DFT results

zinc polonide (ZnPo) (P6₃mc, No. 186) by r2SCAN+rVV10 → volume of the conventional unit cell (4 atoms) 124.3 Å³
Si₃GeGa₂ (F222, No. 22) by PET-OMat-S (machine-learned potential) → volume of the conventional unit cell 414.0 Å³, number of formula units Z 4
CaY₂SnS₆ (P6̄m2, No. 187) by PBE → volume of the conventional unit cell 260.9 Å³, number of formula units Z 1
Li₈HgCd₃Cl₁₆ (C2/m, No. 12) by r2SCAN+rVV10 → volume of the conventional unit cell 1242 Å³, number of formula units Z 2, volume per atom 22.18 Å³
Ti2WRuN4 (P-6m2) by PBEsol → volume of the conventional unit cell 77.68 Å³, number of atoms in the cell 8, volume per atom 9.710 Å³
HfWN2 (P-3m1) by PBE → volume of the conventional unit cell (Z = 1) 44.10 Å³
CdVAsO₆ (Cm, No. 8) by r2SCAN+rVV10 → volume of the conventional unit cell (Z = 2) 213.1 Å³
KLiInF₅ (C2/c, No. 15) by r2SCAN → volume of the conventional unit cell 495.4 Å³, number of atoms in the cell 32